Au2P7 in C2/m by DFT-HSE06 -> calculated energy band gap 1.0 eV
ZnHfN2 in P3m1 by DFT-HSE06 -> calculated energy band gap 3.4 eV
Ce3N2Te2 in C2/m by DFT-HSE06 -> calculated energy band gap 1.2 eV
AlAs2Ga in R3m by DFT-r2SCAN -> calculated energy band gap 1.5 eV
TbTe3 in Cmcm by DFT-HSE06 (remark: 4f levels left out) -> calculated energy band gap 0.0 eV
CrGeV6 in P3 by DFT-r2SCAN -> calculated energy band gap 0.0 eV
2H-Se2W, structure relaxed with r2SCAN+rVV10 by G0W0 from r2SCAN, plus r2SCAN's shift by spin-orbit coupling -> calculated energy band gap 1.4 eV [observed: band gap = 1.2 eV (2H, bulk, indirect)]
SrCd2As2 in P-3m1 by DFT-HSE06 -> calculated energy band gap 0.9 eV
NiAgCu6 in P2/m, at 5 GPa by HSEsol+SOC -> calculated energy band gap 0.0 eV
I5Li2Rb3 in Immm by B3PW91 -> calculated energy band gap 4.9 eV
In6Ni3Pd(11-20) slab in P3m1, 8.8 Å slab by DFT-r2SCAN -> calculated energy band gap 0.0 eV
Sr2Sb2O4BrCl in Pm, 1 + 1 superlattice by DD-RSH-CAM -> calculated energy band gap 5.5 eV